DFT results

LiNO3 (lithium nitrate) (R-3c) was studied in PBE+D3, where its volume of the conventional unit cell (hexagonal axes) equals 293.3 Å³ and its number of atoms in the cell equals 30.
the strontium silver antimonide SrAg4Sb4 (I4/m) was studied in HSEsol, where its volume of the conventional unit cell (18 atoms) equals 501.9 Å³.
Within PBEsol, rock-salt barium oxide is found to have a volume of the conventional unit cell of 165.4 Å³ and a number of atoms in the cell of 8.
Within PBEsol, the Nb-Co compound NbCo5 (Cmmm) is found to have a volume of the conventional unit cell of 135.1 Å³, a number of atoms in the cell of 12 and a volume per atom of 11.26 Å³.